DFT results

We ran r2SCAN on the (0 1 -1) Rb<sub>4</sub>CuSi<sub>2</sub>O<sub>7</sub> surface (P-1) (top layer O, then Rb) and found that its surface energy is 0.29 J m⁻².
When the (01-18) facet of lanthanum gadolinium aluminum oxide (LaGdAl<sub>2</sub>O<sub>6</sub>) (R32) is calculated with r2SCAN, the surface energy is 1.63 J m⁻².
When the (1 0 0) facet of RhPt<sub>3</sub> intermetallic (I4/mmm) (5.8 Å thick) is calculated with r2SCAN, the surface energy is 2.18 J m⁻².
When the (2 0 1) facet of rubidium zinc antimonide (RbZn<sub>2</sub>Sb<sub>2</sub>) (Pnma) is calculated with r2SCAN, the surface energy is 0.38 J m⁻².